A substitutional S atom in trigonal elemental selenium was studied in r2SCAN+rVV10 with HSE06 band edges, where its emission FWHM at room temperature for hole capture in charge state -2 equals 0.31 eV.

Within r2SCAN with HSE06 band edges, As vacancy in wurtzite AlAs (space group P63mc) (remark: further charges may be stable) is found to have an emission FWHM at room temperature for hole capture in charge state 0 of 0.40 eV.